Simulation summary

Pm-3m PrCd(100) on P-3m1 SrMg2As2(0001), fit 2 / r2SCAN+rVV10 / shortest distance across the interface 3.04 angstrom / interface dipole (ID) 0.510 eV